Calculated properties

According to DFT-r2SCAN, Fe2Ir6Zn in P42/mnm has a net moment of 0.70 μB per atom.
According to DFT-HSE06, W2Fe3Si in P63/mmc (spins parallel) has a net moment of 1.34 μB per atom.
According to r2SCAN+U, KCa6V4O17 in R-3m (remark: the magnetic order is undecided) has a net moment of 0.04 μB per atom.
According to DFT-r2SCAN, Li4OsH6 in R-3c has a net moment of 0.00 μB per atom.
According to DFT-PBEsol, rhodochrosite (manganese carbonate) (+1% uniaxial strain along [0001]) has a net moment of 0.00 μB per atom.
At the r2SCAN+rVV10 level, C8H4O6U in C2/c shows a net moment of 0.00 μB per atom.
According to DFT-HSE06, Fe2WCSn in P4/mmm has a net moment of 0.84 μB per atom.
At the PBEsol+SOC level, BaNi3Si in P4/nmm (on the lattice of BaAu3Si) shows a net moment of 0.11 μB per atom.
According to DFT-r2SCAN, MoNi4Pt4 in I4/mmm has a net moment of 0.30 μB per atom.
According to DFT-r2SCAN, BaSr2 in Immm has a net moment of 0.00 μB per atom.
At the DFT-r2SCAN level, LaY3Co8 in R3m shows a net moment of 0.67 μB per atom.
At the DFT-r2SCAN level, L12 CoNi3 shows a net moment of 1.02 μB per atom. In the lab, CoNi3 (Fm-3m) shows a saturation moment per atom of 0.9 μB (extrapolated to 0 K and infinite field, magnetic induction).
According to DFT-r2SCAN, Hf2Ni6Pt in C2/m has a net moment of 0.00 μB per atom.
According to r2SCAN+rVV10, KZnPuS3 in Cmcm has a net moment of 0.83 μB per atom.
According to DFT-r2SCAN, U2MnC3 in Immm has a net moment of 0.00 μB per atom.
According to r2SCAN+U, NaYNiWO6 in P21 has a net moment of 0.00 μB per atom.